According to r2SCAN, orthorhombic Nd3ReO7 [Cmcm] has a MFA critical temperature neglecting the 4f magnetic moments of 296 K and a Curie-Weiss temperature Θ_CW (4f moments not included) of -260 K. At the r2SCAN level, orthorhombic BaTb2NiO5 [Immm] shows a MFA critical temperature neglecting the 4f magnetic moments of 270 K and a Curie-Weiss temperature Θ_CW (4f moments not included) of -255 K.